1. Tl3BiBr6 (P2_1/c): r2SCAN+rVV10 Br 4p electron count per atom (filled states) 5.4, centre of gravity of the occupied Br 4p states with respect to the top of the valence band -2.02 eV
2. Ti6Ru5Ir(001) surface (Immm), 12.9 Å thick film: MS-PBEl electronic DOS in a window of about ±0.2 eV centered on the Fermi energy 0.577 states/eV per atom
3. MnB4 (manganese tetraboride) (Pnnm), B and Mn on each other's sites, charge: 0: DFT-r2SCAN (remark: ends as another defect, in which an exchanged atom lies far from the site that it was given) ΔE for site exchange of a nearby atom pair 4.95 eV
4. ordered Ga0.625Al0.375N (P3m1): DFT-r2SCAN lowest optical phonon frequency at Γ (imaginary shown as negative) 66.34 cm^-1, ⟨ε_∞⟩ 4.916, isotropically averaged refractive index n(λ → ∞) 2.217, linear birefringence (e-ray index minus o-ray index) 0.031
5. Ca2Ni6AlSi (R-3): DFT-r2SCAN D(E_F) 0.67 per eV per atom
6. PdHfF6(10-11) surface (R-3), half a layer of Pd termination above F: DFT-r2SCAN site-projected magnetic moment of the outermost Pd atoms 0.00 Bohr magnetons
7. AgBS2 (R3c), V_{S} defect, Wyckoff site 18b, x = 0.04, y = 0.25, z = 0.64: r2SCAN with HSE06 band edges (2+/0) CTL above the VBM 0.16 eV, (2+/0) CTL below the CBM 2.88 eV, (0/-) CTL above the VBM 2.47 eV, (0/-) CTL below the CBM 0.57 eV, (-/2-) CTL above the VBM 2.92 eV, (-/2-) CTL below the CBM 0.11 eV
8. TaS5 (P21/m): r2SCAN+rVV10 total DOS at the Fermi energy calculated with SOC 0.28 per eV per atom, atomization energy per atom with SOC 4.40 eV per atom
9. NdRh2Ge2(001) surface (I4/mmm), Nd termination above Ge and, on the other side, Ge termination above 2 Rh: DFT-r2SCAN mean surface excess energy per unit area 1.25 J m⁻², average of the principal surface stresses (mean of both faces, tension positive) 0.1 N/m
10. SrCoCdGa2 (P4/mmm), using the SrCoZnGa2 cell parameters: DFT-r2SCAN average distance from each atom to its closest neighbor 2.486 Å, ⟨d⟩ from the Cd site to its 2 NNs 2.349 Å
11. CuPdSbS3 (P2_12_12_1), vanadium substitutional on Cu: r2SCAN with HSE06 band edges (remark: further charges may be stable) (2+/+) CTL above the VBM 0.76 eV, (2+/+) CTL below the CBM 0.58 eV, (+/0) CTL above the VBM 1.28 eV, (+/0) CTL below the CBM 0.07 eV
12. Ba6Mg6As5PH6 (P31m): PBEsol+D3 (remark: doubtful: it includes the strain energy of another functional's geometry) excess enthalpy over a mechanical mixture of P3m1 BaMgAsH and P3m1 BaMgPH 0.492 meV per atom
13. r-BN (R3m), -1% uniaxial strain along [11-20]: rev-vdW-DF2 (remark: doubtful: two programs disagree under rev-vdW-DF2) lattice thermal conductivity in the c direction at 300 K 6.637 W m⁻¹ K⁻¹ [lab value: unstrained BN (hexagonal (α-BN), P63/mmc): thermal conductivity 2.9 W/(m K) (along c)]
14. CoGa2TiO6 (R3): r2SCAN+U vibrational contribution to the free energy at 50 K 69 meV per atom, vibrational contribution to the free energy at 100 K 68 meV per atom, vibrational contribution to the free energy at 200 K 61 meV per atom, vibrational contribution to the free energy at 298 K 47 meV per atom, vibrational contribution to the free energy at 600 K -32 meV per atom, vibrational contribution to the free energy at 1000 K -193 meV per atom
15. K3Ga3As4 (Pnna), spin polarisation off: DFT-r2SCAN D_calc 3.73 g/cm^3, energy of cohesion 2.80 eV per atom
16. anti-ThCr2Si2-type Gd2BiO2(101) on orthorhombic Sr2SnS4(010): r2SCAN+rVV10 (remark: this method failed a lab check: work of separation) work of separation 0.93 J m⁻²
17. ZrNiSb (P-6m2): DFT-r2SCAN interband ε_2 at 3 eV 13, interband ε_2 at 5 eV 11
18. RbBS3 (P2_1/c), V_{B} defect: r2SCAN with HSE06 band edges (remark: further charges may be stable) (+/0) CTL above the VBM 0.67 eV, (+/0) CTL below the CBM 2.80 eV, (0/-) CTL above the VBM 1.03 eV, (0/-) CTL below the CBM 2.44 eV, (-/2-) CTL above the VBM 2.45 eV, (-/2-) CTL below the CBM 1.02 eV
19. CdAsO2F (P2_1/m): DFT-r2SCAN EFG tensor eigenvalue V_zz for Cd 8.59 ×10²¹ V/m², Cd-site field-gradient asymmetry parameter 0.35, EFG tensor eigenvalue V_zz for As -28.4 ×10²¹ V/m², As-site field-gradient asymmetry parameter 0.58, magnitude of C_Q(As) 214 MHz, maximum arsenic nuclear quadrupole resonance (NQR) frequency 113 MHz
20. C18H16N2O4 (P-1): r2SCAN+D3(BJ) (remark: doubtful) hole eff. mass (directional harmonic avg.) 4.333 m0
21. ordered CdTe0.5Se0.5 (I-42d), V_{Se} defect: r2SCAN+rVV10 with HSE06 band edges (remark: further charges may be stable) no-phonon line energy for electron trapping by the defect in charge state +1 1.06 eV, average vibrational quantum for electron capture by a centre of charge +1 12 meV, classical electron capture barrier ΔE_b (initial charge +1) 0.05 eV
22. YCrO3 (yttrium orthochromite) (Pnma), uniaxially strained by +1.6% along [100]: WC (remark: not the ground state) magnetic moment 0.6 μ_B/atom
23. GaAl3P3Sb (Cm): PET-OMat-S (machine-learned potential) V/N 23 Å³ per atom
24. BaZnF4 (barium zinc fluoride) (Cmc2_1), V_{F} defect, 4a position (0, 0.47, 0.36), optimal growth conditions for forming this defect: r2SCAN with HSE06 band edges E_form at the VBM (q = +1) -3.76 eV, E_form at the VBM (q = 0) 1.88 eV, E_form at the VBM (q = -1) 6.62 eV
25. Rb3In(OH)6 (R-3c): DFT-r2SCAN E_hull 0.0 meV per atom, energy of cohesion 3.65 eV per atom, D_calc 3.63 g/cm^3
26. K2Mo3As3 (P-6m2): r2SCAN+rVV10 interband ε_2 at 0.5 eV 7.6, interband ε_2 at 0.75 eV 2.2, interband ε_2 at 1 eV 3.2, interband ε_2 at 1.25 eV 6.0, interband ε_2 at 1.5 eV 7.7, interband ε_2 at 2 eV 10
27. melt-quenched amorphous 62.9HfO2·14.3Al2O3·14.9SiO2·8TiO2: r2SCAN+rVV10 (remark: a learned potential made the glass) Cahill minimum lattice thermal conductivity at 300 K 1.0 W m⁻¹ K⁻¹, glass-limit thermal conductivity from Cahill's formula for T ≫ Θ_D 1.1 W m⁻¹ K⁻¹, longitudinal sound speed c_L 5.15 km s⁻¹, transverse acoustic velocity 2.74 km s⁻¹
28. ScCoNi (Imma): DFT-r2SCAN calculated band gap 0.0 eV
29. Ca4Bi2O (I4/mmm), +2.25% shear strain between [001] and [110]: DFT-PBEsol lowest optical phonon frequency at Γ (imaginary shown as negative) 59.59 cm^-1
30. Sc6CoP2 (P-62m): DFT-r2SCAN PDOS(E_F) of scandium 3d orbitals per eV per atom of Sc 0.61, PDOS(E_F) of cobalt 3d orbitals per eV per atom of Co 0.26, PDOS(E_F) of phosphorus 3p orbitals per eV per atom of P 0.049
31. Fr2ZnFe(CN)6 (Fm-3m): DFT-r2SCAN E_f -0.2 eV per atom
32. ZrZn2Ge (I4/mmm): DFT-r2SCAN unscreened free-electron (Drude) plasma energy 4.24 eV, lowest of the three principal unscreened plasma energies 3.41 eV, lowest plasmon energy 15.44 eV, absorptance averaged over the solar spectrum in the opaque limit 44 %, daylight transmission at 10 nm thickness 17 %, bandwidth of hyperbolic dispersion 0.00 eV